1. AgPN$_{2}$ (I-42d, tetragonal), at a temperature of 600 K: r2SCAN meta-GGA phonon thermal conductivity 7.1 W m-1 K-1, isotopically pure lattice thermal conductivity 7.2 W m-1 K-1, κ$_{lat}$ (grain size 100 nm) 5.0 W m-1 K-1, thermal diffusivity due to phonons 2.2 mm²/s, isochoric heat capacity per unit volume 3.27 MJ/(m³ K), mode-heat-capacity-weighted average anharmonic linewidth as a percentage of frequency 3.3
2. chalcopyrite BeGeN$_{2}$, +0.8% (001) biaxial strain: TM average volume per atom 9.3 Å3/atom
3. low quartz (SiO$_{2}$), ($\mathrm{S_{O}}$ + $\mathrm{Li_{i}}$) complex: HSE06 hybrid DFT (remark: the host may rearrange around S_O–Li_i(-1); shallow levels aren't counted) lowest stable net charge -1 e
4. Ga$_{8}$As$_{7}$N (F-43m, cubic): r2SCAN + spin-orbit coupling (remark: The undoped crystal's own electrons and holes change the coefficient by 10 μV/K or more up to 10²⁰ per cm³ at 300 K, up to 10²⁰ at 600 K and up to 10²⁰ at 900 K, and the second set's often at heavier doping and lower temperature too. Those values, of which some even have their sign reversed, hang on the overlap, and on giving electrons and holes the same relaxation time. r2SCAN can close a real gap. HSE06 gives these bands no gap) intrinsic conductivity normalised by the relaxation time τ at 300 K 7.6 ×10¹⁸ per Ω m s, intrinsic conductivity normalised by the relaxation time τ at 600 K 12 ×10¹⁸ per Ω m s, intrinsic conductivity normalised by the relaxation time τ at 900 K 17 ×10¹⁸ per Ω m s
5. orthorhombic inverse perovskite Ca$_{3}$SiO (Pnma, orthorhombic), $\mathrm{O_{Si}}$, under the most favorable growth conditions for the defect: r2SCAN with HSE06 band edges (remark: further charges may be stable) formation energy (E$_{F}$ = E$_{g}$/2) 2.47 eV
6. half-Heusler IrTiAs, mobile electrons: HSE06 + spin-orbit coupling thermopower at 300 K for a doping level of 1e+18 cm⁻³ -344 uV/K, thermopower at 300 K for a doping level of 1e+19 cm⁻³ -164 uV/K, thermopower at 300 K for a doping level of 1e+20 cm⁻³ -95 uV/K, thermopower at 300 K for a doping level of 1e+21 cm⁻³ -79 uV/K
7. ZnCaBaP$_{2}$ (Cmc2$_{1}$, orthorhombic), $\mathrm{V_{Zn}}$: HSE06 hybrid DFT charge-state transition level (4+/2-) referenced to the VBM 0.21 eV, charge-state transition level (4+/2-) under the CBM 0.99 eV
8. Sc2VTe5 (C2/m): HSE06+D3 computed energy gap 0.00 eV
9. TiW$_{2}$Si$_{2}$C$_{5}$ (R3m, rhombohedral), $\mathrm{In_{Si}}$ (site 2 of 2), 1-in-8 replacement: DFT (PBEsol) DOS within ~0.4 eV of E$_{F}$ 0.378 states/eV per atom
10. Ni$_{4}$LaBaSi$_{2}$ (P-6m2, hexagonal): r2SCAN meta-GGA La quadrupolar coupling constant C$_{Q}$ (absolute value) 87.4 MHz, max. NQR freq. (La) 18.7 MHz, V$_{zz}$(Si) 4.07 ×10²¹ V/m², Si quadrupolar asymmetry parameter η$_{Q}$ 0.00
11. F-43m CuBr(110) covered by I-42d ZnSiAs$_{2}$(110): r2SCAN+rVV10 with dielectric-dependent hybrid r2SCAN band edges (remark: this method missed its lab check) band offset VBM(ZnSiAs$_{2}$) − VBM(CuBr) 0.72 eV, band offset CBM(ZnSiAs$_{2}$) − CBM(CuBr) -0.18 eV
12. Co$_{2}$TlO$_{4}$ (P2/m, monoclinic): HSE06 hybrid DFT computed minimum direct band gap 1.40 eV, computed band gap in the presence of spin-orbit coupling 1.09 eV